r2SCAN meta-GGA run on V2CoPd (space group #123) finished: width of the energy range where the principal components of Re ε differ in sign = 0.00 eV, interband ε_2 averaged over 800–2500 nm = 46
r²SCAN+U run on MnFeO(BO3) (space group Pnma) finished: ΔH_f = -2.17 eV atom⁻¹
r2SCAN meta-GGA run on Nb2Ni4Al3Ge3 (space group #139), at 5 GPa finished: volumetric change = -2.787 %
r²SCAN with HSE06 band edges run on As2O5 (space group #92), oxygen vacancy, Wyckoff position 8b (0.16, 0.26, 0.77), chemical potentials fixed by the host's decomposition products (remark: further charges may be stable) finished: ΔE_f(q = +2) with the Fermi energy at the VBM = -3.08 eV, ΔE_f(q = +1) with the Fermi energy at the VBM = -0.50 eV, ΔE_f(q = 0) with the Fermi energy at the VBM = 0.81 eV
PBEsol+U+SOC run on MnSnCl6 (space group #149) (remark: not the ground state) finished: magnetic moment per atom = 0.62 μB per atom
r2SCAN meta-GGA run on Na5B2P3O13 (space group P21) finished: average net Bader charge per Na atom = 0.90 e, average net Bader charge per B atom = 2.44 e, average net Bader charge per P atom = 3.86 e, average net Bader charge per O atom = -1.61 e
r2SCAN meta-GGA run on Na3Mn2NpSe6 (space group #12) finished: ΔH_f = -1.28 eV atom⁻¹
r2SCAN meta-GGA run on Cs7B12H12 (space group #166), wavelength: 555, thickness: 200 finished: smallest principal value of ħω_p = 1.18 eV, principal plasma energy ratio ħω_p,mid/ħω_p,max = 1, width of the transparency window above the lowest plasmon = 0.00 eV, reflectivity R(λ = 555 nm) = 6 %, −ε_1/ε_2 at 555 nm = 0.00, L* = 32
r²SCAN+rVV10 run on La6SiBi2Te3 (space group #12) finished: La 5d electron count per atom (filled states) = 2.0, La 4f electron count per atom (filled states) = 0.2, DOS-weighted average of E − E_F over occupied La 4f states = -1.93 eV, Si 3p electron count per atom (filled states) = 3.1, DOS-weighted average of E − E_F over occupied Si 3p states = -1.39 eV, Bi 6s electron count per atom (filled states) = 1.5
r²SCAN+D4 run on (100)-oriented SrIn8 surface (space group #139), 9.8 Å thin film (remark: doubtful: the cells may differ in a second way, such as a distortion that only some of them made, so their differences needn't come from the stated change) finished: density of states within about 0.2 eV of the Fermi energy = 0.466 states/eV per atom
r²SCAN+rVV10 run on Ba3EuI8 (space group #139) finished: hull distance = 48 meV/atom, cohesive energy = 3.71 eV atom⁻¹, crystallographic density D_x = 4.83 g cm⁻³, spin-orbit-corrected formation energy per atom = -1.969 eV atom⁻¹
r2SCAN meta-GGA run on TiTa2AlC2 (space group P63/mmc), (10-10) surface, ending in 0.5 Al (out of TiAl) over Ta (out of TaC), C (out of TaC), TiAl0.5 (out of TiAl) and TaC finished: azimuthally averaged tensile surface stress = 1.8 N/m
r²SCAN+U run on BiMg30VO32 (space group #123) finished: magnetic moment per atom = 0.00 μB per atom
r2SCAN meta-GGA run on Zr2Ni3Si4 (space group #64) finished: unscreened Drude plasma energy = 3.08 eV, minimum unscreened plasma energy over polarizations = 2.39 eV, lowest plasmon excitation energy = 19.37 eV, solar absorptance at zero transmittance = 47 %, daylight transmittance of a 10 nm film = 26 %, width of the energy range where the principal components of Re ε differ in sign = 0.00 eV
r²SCAN+U run on Cr2P4O13 (space group #14) finished: m_e* along b = 2.7 m_e, electron effective mass along [100] = 3.9 m_e
HSE06 + spin-orbit coupling run on junction between AlP and Al0.5Ga0.5As0.25P0.75 on a (110) GaP substrate finished: conduction band lineup (Al0.5Ga0.5As0.25P0.75 measured from AlP) = 0.264 eV, valence band lineup (AlP measured from Al0.5Ga0.5As0.25P0.75) = -0.531 eV, calculated energy gap of AlP = 2.193 eV, calculated energy gap of Al0.5Ga0.5As0.25P0.75 = 1.926 eV